DFT results

Compound, Symmetry, System, Functional, Remark, Result
ZnInGaTeSe3, No. 1, temperature: 300 K, r2SCAN+rVV10, -, "lattice thermal conductivity along the a axis within a single 100 nm grain 2.5 W m⁻¹ K⁻¹; single-grain lattice thermal conductivity κ_l (b axis, 100 nm grain) 2.6 W m⁻¹ K⁻¹; lattice thermal conductivity along the c axis within a single 100 nm grain 3.3 W m⁻¹ K⁻¹"
cerium niobium rhenium nitride Ce2NbReN6, No. 14, -, r2SCAN, -, V_zz at the Nb nucleus -2.91 ×10²¹ V/m²; η_Q(Nb) 0.30; unsigned quadrupole coupling constant (QCC) of Nb 22.5 MHz; highest zero-field quadrupole resonance frequency of the Nb nuclei 3.72 MHz; V_zz at the Re nucleus -7.96 ×10²¹ V/m²; η_Q(Re) 0.15
Hf2Ni9Al intermetallic, No. 123, -, r2SCAN, -, net spin magnetisation including spin-orbit coupling 0.50 μB per formula unit
hafnium silver mercury nitride Hf4AgHgN2, No. 164, "superlattice, 2/2 stacking", PBEsol, -, B_0 161 GPa
tantalum iron germanide Ta4FeGe, No. 124, -, r2SCAN, -, DOS at the Fermi level (SOC included) 0.61 per eV per atom
Cs6U5O12(AsO4)4, No. 2, -, r2SCAN, -, modulus of elasticity in shear 16.8 GPa; Young modulus 43.6 GPa; Poisson's coefficient ν 0.30; crystal density 5.56 g/cm^3; K 29.8 GPa; Ranganathan–Ostoja-Starzewski anisotropy index 4.2
amorphous In2O3, -, Ru on In's site, HSE06, this method missed its lab check; a learned potential made the glass; only 3 of 6 sites gave a value, spread (1σ) across sites of the vertical defect level above E_v for charge -1 to 0 0.62 eV
TaNiGa intermetallic, -, "(110) film, roughly 12 angstroms thick", HSE06, -, calculated VBM–CBM gap 0.0 eV